Within r²SCAN, CaPd3In2 (P63/mmc) is found to have a heat capacity Cv at 50 K of 63.6 J/(mol K), a heat capacity Cv at 100 K of 114.0 J/(mol K), a heat capacity Cv at 200 K of 139.2 J/(mol K), a heat capacity Cv at 298 K of 144.6 J/(mol K), a heat capacity Cv at 600 K of 148.2 J/(mol K) and a heat capacity Cv at 1000 K of 149.4 J/(mol K). Within r2SCAN+rVV10, harmonic, LiCuIn2Te4 (I-42m) (element: Cu) is found to have a band-edge frequency ratio f_upper/f_lower of the first phononic bandgap calculated with r2SCAN (1 if no gap exists) of 1.08, a zero-point energy (r2SCAN) of 25.6 meV/atom, a r²SCAN-calculated S_vib at 298 K of 332.8 J/(mol K), a centroid of the Cu-projected phonon DOS calculated with r2SCAN of 122 1/cm, a copper mean force constant ⟨F⟩ calculated with r2SCAN of 65 N/m and an RMS displacement of Cu along one axis at 0 K (r2SCAN) of 0.0546 Å. orthorhombic LaCo2SiC (Cmcm) was studied in r²SCAN, where its convex hull distance ΔE_hull equals 76 meV/atom, its cohesive energy equals 5.51 eV per atom, its DOS(EF) equals 0.34 per eV per atom, its unrenormalised electronic heat capacity coefficient equals 4.00 mJ/(mol K²) and its crystallographic density Dx equals 6.93 g/cm^3. The (110) surface of TaPd (P4/nmm) (4.6 Å film) was studied in PBEsol+DMFT, where its Sommerfeld constant equals 7.046 mJ/(mol K²). Bi2Cr3O8 (P63mc) was studied in r2SCAN+U, where its convex hull distance ΔE_hull equals 91 meV/atom, its DOS(EF) equals 0.21 per eV per atom, its unrenormalised electronic heat capacity coefficient equals 6.4 mJ/(mol K²), its crystallographic density Dx equals 6.51 g/cm^3 and its DFT+SOC formation energy equals -1.795 eV per atom. Within r²SCAN, hexagonal CaIr6Ge3Si (P-6m2) is found to have a convex hull distance ΔE_hull of 0.0 meV/atom, a cohesive energy of 6.14 eV per atom, a DOS(EF) of 0.31 per eV per atom, an unrenormalised electronic heat capacity coefficient of 8.0 mJ/(mol K²), a crystallographic density Dx of 14.13 g/cm^3 and a DFT+SOC formation energy of -0.556 eV per atom. Within GGA-PBEsol, TaSe4 (P4/mcc) is found to have a lowest optical phonon frequency at Γ (imaginary shown as negative) of 95.53 1/cm, an αV/3 (300 K) of 11.83 ppm/K, a mode-averaged Grüneisen parameter at T = 300 K of 1.115, a heat capacity at constant pressure (300 K) of 121.25 J/(mol K) and an entropy at 298.15 K of 181.45 J/(mol K). Within PBEsol+DMFT, cubic Rh3Ga (Pm-3m) is found to have a Sommerfeld constant of 11.792 mJ/(mol K²).